First-principles data

According to r2SCAN+rVV10, a-Al28.4B11.6O60 (remark: a learned potential made the glass) has a phonon contribution to the entropy at room temperature of 1.48 k_B per atom and an E_ZPE of 103 meV atom⁻¹.
According to DFT (r2SCAN), Ag2Au5Mn in I4/mmm, tetragonal has an energy above the convex hull of 10 meV atom⁻¹, a cohesive energy of 3.41 eV per atom, a density of states at the Fermi level of 0.31 per eV per atom, a band value of the electronic specific heat coefficient of 5.92 mJ/(mol K²), a density of 15.17 g cm⁻³ and a formation energy per atom including spin-orbit coupling of -0.154 eV per atom.
According to DFT (r2SCAN), Co4PdSc5 in P4/mmm, tetragonal has an energy above the convex hull of 4 meV atom⁻¹, a cohesive energy of 4.75 eV per atom, a density of states at the Fermi level of 0.36 per eV per atom, a band value of the electronic specific heat coefficient of 8.4 mJ/(mol K²) and a density of 5.88 g cm⁻³.
At the DFT (r2SCAN) level, Ru3Si5U2 in C2/c, monoclinic shows an energy above the convex hull of 0.0 meV atom⁻¹, a cohesive energy of 6.03 eV per atom, a density of states at the Fermi level of 0.55 per eV per atom, a band value of the electronic specific heat coefficient of 13.0 mJ/(mol K²), a density of 9.30 g cm⁻³ and a formation energy per atom including spin-orbit coupling of -0.720 eV per atom.